Computed values

Crystal; Symmetry; Case; Method; Remark; Result
ordered CdS0.2Se0.6Te0.2; #160; (11-20)-oriented surface, 6.5 Å thick film; r²SCAN+SOC; doubtful: it includes the strain energy of another functional's geometry; surface energy 0.36 J/m2
SrNiAgGe; #129; -; GGA-PBEsol; without LO-TO splitting; top optical phonon 265 cm-1
SnSiS3; #1; (0 0 1)-oriented surface; band alignment in G0W0 (on r²SCAN's bands); -; "surface ionisation energy by G0W0 at the most stable face 6.16 eV; surface electron affinity by G0W0 3.17 eV"
Bi4ZnO9; #13; -; r²SCAN; -; "electron density of states mass 2.2 m_e; effective density of conduction states at 300 K 8.4e+19 per cm³; distance to the next conduction band 0.31 eV; hole mass 4.7 m_e; hole density of states mass 9.9 m_e; effective density of valence states at 300 K 7.9e+20 per cm³"